DFT results

CaLa2Zn (space group P4mm)
functional: r2SCAN+SOC
volume of the unit cell (Z = 1): 128.7 Å³
volume per atom: 32.18 Å³

Ni4AuCuSn2 (space group Amm2)
functional: LDA
unit cell volume: 212.2 Å³
number of formula units Z: 2
volume per atom: 13.26 Å³